Simulation summary

With r2SCAN+rVV10, we obtain for amorphous Ge29Se46S25 (remark: a learned potential made the glass) a mean Born effective charge of germanium of 2.43 e, a mean Born effective charge of sulfur of -1.26 e and a mean Born effective charge of selenium of -0.82 e.

With r2SCAN+rVV10, we obtain for amorphous Se51Sb23As17P9 (remark: a learned potential made the glass) a mean Born effective charge of arsenic of 1.18 e, a mean Born effective charge of phosphorus of 0.59 e, a mean Born effective charge of antimony of 3.03 e and a mean Born effective charge of selenium of -1.93 e.

Calculations on amorphous Se58As42 with r2SCAN+rVV10 (remark: a learned potential made the glass) yield a mean Born effective charge of arsenic of 1.62 e and a mean Born effective charge of selenium of -1.17 e.

With r2SCAN+rVV10, we obtain for amorphous HfO2-La2O3-TiO2 (17.7 mol% TiO2 and 10.5 mol% La2O3, balance HfO2) (remark: a learned potential made the glass) a mean Born effective charge of hafnium of 4.98 e, a mean Born effective charge of lanthanum of 4.34 e, a mean Born effective charge of oxygen of -2.50 e and a mean Born effective charge of titanium of 4.46 e.